Calculated properties

| Formula | Space group | Theory | Magnetic moment [μB/formula unit] |
|---|---|---|---|
| FeLiRb$_2$F$_6$ | Fm$\bar{3}$m | r²SCAN+U | 0.00 |